First-principles data

CaTh(PO4)2 [Pc], temperature: 300 | r2SCAN | lattice thermal conductivity in its best direction at 300 K by the Boltzmann equation in r2SCAN: 3.14 W/(m K) | mean lattice thermal conductivity with one isotope of each element at 300 K by the Boltzmann equation in r2SCAN: 2.45 W/(m K) | share of the heat-carrying phonons' scattering that is by four-phonon collisions at 300 K by the Boltzmann equation in r2SCAN: 8 % | free path beyond which half of the heat is carried at 300 K by the Boltzmann equation in r2SCAN: 18.7 nm
RbAgF6 [R-3], temperature: 300 | r2SCAN | lattice thermal conductivity in its best direction at 300 K by the Boltzmann equation in r2SCAN: 1.01 W/(m K) | mean lattice thermal conductivity with one isotope of each element at 300 K by the Boltzmann equation in r2SCAN: 0.79 W/(m K) | share of the heat-carrying phonons' scattering that is by four-phonon collisions at 300 K by the Boltzmann equation in r2SCAN: 34 % | free path beyond which half of the heat is carried at 300 K by the Boltzmann equation in r2SCAN: 4.7 nm
MgB2C2 [Pbcn], temperature: 300 | r2SCAN | lattice thermal conductivity in its best direction at 300 K by the Boltzmann equation in r2SCAN: 48.04 W/(m K) | lattice thermal conductivity in r2SCAN at 300 K in the worst direction: 9.30 W/(m K) | ratio of the lattice thermal conductivity in r2SCAN at 300 K in the best direction to that in the worst: 5.2 | mean lattice thermal conductivity with one isotope of each element at 300 K by the Boltzmann equation in r2SCAN: 39.51 W/(m K) | mean width of the phonons, as a share of their frequency, in r2SCAN at 300 K: 0.9 % | share of the lattice thermal conductivity that is tunnelling between modes at 300 K by the Boltzmann equation in r2SCAN: 2 %
LiNbO3-type MgTiO3 [R3c], temperature: 300 | r2SCAN | lattice thermal conductivity in its best direction at 300 K by the Boltzmann equation in r2SCAN: 12.68 W/(m K) | lattice thermal conductivity in its worst direction at 300 K by the Boltzmann equation in r2SCAN: 12.29 W/(m K) | ratio of the best direction's lattice thermal conductivity to the worst's at 300 K by the Boltzmann equation in r2SCAN: 1.03 | mean lattice thermal conductivity with one isotope of each element at 300 K by the Boltzmann equation in r2SCAN: 12.71 W/(m K) | mean width of the phonons, as a share of their frequency, at 300 K by the Boltzmann equation in r2SCAN: 1.3 % | share of the lattice thermal conductivity that is tunnelling between modes at 300 K by the Boltzmann equation in r2SCAN: 4 %
LaCuSe2 [P21/c], temperature: 300 | r²SCAN+rVV10 | lattice thermal conductivity in its best direction at 300 K by the Boltzmann equation in r2SCAN: 1.80 W/(m K) | mean lattice thermal conductivity with one isotope of each element at 300 K by the Boltzmann equation in r2SCAN: 1.56 W/(m K) | share of the heat-carrying phonons' scattering that is by four-phonon collisions at 300 K by the Boltzmann equation in r2SCAN: 13 % | free path beyond which half of the heat is carried at 300 K by the Boltzmann equation in r2SCAN: 28.5 nm
rhombohedral AlO3Rh [#160], temperature: 300, grain: 20 | r2SCAN | lattice thermal conductivity in its best direction at 300 K by the Boltzmann equation in r2SCAN: 113.23 W/(m K) | lattice thermal conductivity in its worst direction at 300 K by the Boltzmann equation in r2SCAN: 49.06 W/(m K) | ratio of the best direction's lattice thermal conductivity to the worst's at 300 K by the Boltzmann equation in r2SCAN: 2.31 | mean lattice thermal conductivity with one isotope of each element at 300 K by the Boltzmann equation in r2SCAN: 91.96 W/(m K) | mean width of the phonons, as a share of their frequency, at 300 K by the Boltzmann equation in r2SCAN: 0.4 % | share of the lattice thermal conductivity that is tunnelling between modes at 300 K by the Boltzmann equation in r2SCAN: 0.0 %
orthorhombic O4SnTi [#35], temperature: 300 | r2SCAN | lattice thermal conductivity in its best direction at 300 K by the Boltzmann equation in r2SCAN: 18.16 W/(m K) | lattice thermal conductivity in its worst direction at 300 K by the Boltzmann equation in r2SCAN: 9.05 W/(m K) | ratio of the best direction's lattice thermal conductivity to the worst's at 300 K by the Boltzmann equation in r2SCAN: 2.01 | mean lattice thermal conductivity with one isotope of each element at 300 K by the Boltzmann equation in r2SCAN: 13.80 W/(m K) | mean width of the phonons, as a share of their frequency, at 300 K by the Boltzmann equation in r2SCAN: 2.9 % | share of the lattice thermal conductivity that is tunnelling between modes at 300 K by the Boltzmann equation in r2SCAN: 3 %
orthorhombic I2OSr2 [#72], temperature: 300 | r²SCAN+rVV10 | lattice thermal conductivity in its best direction at 300 K by the Boltzmann equation in r2SCAN: 1.64 W/(m K) | mean lattice thermal conductivity with one isotope of each element at 300 K by the Boltzmann equation in r2SCAN: 0.98 W/(m K) | share of the heat-carrying phonons' scattering that is by four-phonon collisions at 300 K by the Boltzmann equation in r2SCAN: 12 % | free path beyond which half of the heat is carried at 300 K by the Boltzmann equation in r2SCAN: 3.5 nm
Sm3AgSiSe4S3 [P63], temperature: 300 | r²SCAN+rVV10 | lattice thermal conductivity in its best direction at 300 K by the Boltzmann equation in r2SCAN: 1.90 W/(m K) | mean lattice thermal conductivity with one isotope of each element at 300 K by the Boltzmann equation in r2SCAN: 1.37 W/(m K) | share of the heat-carrying phonons' scattering that is by four-phonon collisions at 300 K by the Boltzmann equation in r2SCAN: 10 % | free path beyond which half of the heat is carried at 300 K by the Boltzmann equation in r2SCAN: 21.2 nm | lattice thermal conductivity along a at 300 K by the Boltzmann equation in r2SCAN: 1.06 W/(m K) | lattice thermal conductivity along b at 300 K by the Boltzmann equation in r2SCAN: 1.06 W/(m K)
rhombohedral GaO3Sc [#160], temperature: 300 | r2SCAN | lattice thermal conductivity in its best direction at 300 K by the Boltzmann equation in r2SCAN: 15.26 W/(m K) | mean lattice thermal conductivity with one isotope of each element at 300 K by the Boltzmann equation in r2SCAN: 13.92 W/(m K) | share of the heat-carrying phonons' scattering that is by four-phonon collisions at 300 K by the Boltzmann equation in r2SCAN: 7 % | free path beyond which half of the heat is carried at 300 K by the Boltzmann equation in r2SCAN: 49.8 nm
LiBeP [P4/nmm], temperature: 300 | r2SCAN | lattice thermal conductivity in its best direction at 300 K by the Boltzmann equation in r2SCAN: 11.06 W/(m K) | lattice thermal conductivity in r2SCAN at 300 K in the worst direction: 5.17 W/(m K) | ratio of the lattice thermal conductivity in r2SCAN at 300 K in the best direction to that in the worst: 2.1 | mean lattice thermal conductivity with one isotope of each element at 300 K by the Boltzmann equation in r2SCAN: 9.23 W/(m K) | mean width of the phonons, as a share of their frequency, at 300 K by the Boltzmann equation in r2SCAN: 2.0 % | free path beyond which half of the heat is carried at 300 K by the Boltzmann equation in r2SCAN: 13.4 nm
monoclinic As3Sr2Zn2 [#12] | r2SCAN | lattice thermal conductivity in its best direction at 300 K by the Boltzmann equation in r2SCAN: 2.85 W/(m K) | free path beyond which half of the heat is carried at 300 K by the Boltzmann equation in r2SCAN: 24.5 nm | mean lattice thermal conductivity with one isotope of each element at 300 K by the Boltzmann equation in r2SCAN: 2.19 W/(m K) | share of the heat-carrying phonons' scattering that is by four-phonon collisions at 300 K by the Boltzmann equation in r2SCAN: 6 % | share of the lattice thermal conductivity in r2SCAN at 300 K that is left in grains of 50 nm: 66 %
orthorhombic BrCaNZn [#63], temperature: 300 | r2SCAN | lattice thermal conductivity in its best direction at 300 K by the Boltzmann equation in r2SCAN: 11.05 W/(m K) | lattice thermal conductivity in r2SCAN at 300 K in the worst direction: 3.17 W/(m K) | ratio of the lattice thermal conductivity in r2SCAN at 300 K in the best direction to that in the worst: 3.5 | mean lattice thermal conductivity with one isotope of each element at 300 K by the Boltzmann equation in r2SCAN: 7.11 W/(m K) | mean width of the phonons, as a share of their frequency, in r2SCAN at 300 K: 1.8 % | share of the lattice thermal conductivity that is tunnelling between modes at 300 K by the Boltzmann equation in r2SCAN: 2 %
trigonal AsCsO6Te [#149] | r2SCAN | lattice thermal conductivity in its best direction at 300 K by the Boltzmann equation in r2SCAN: 8.81 W/(m K) | free path beyond which half of the heat is carried at 300 K by the Boltzmann equation in r2SCAN: 20.3 nm | mean lattice thermal conductivity with one isotope of each element at 300 K by the Boltzmann equation in r2SCAN: 6.35 W/(m K) | share of the heat-carrying phonons' scattering that is by four-phonon collisions at 300 K by the Boltzmann equation in r2SCAN: 8 %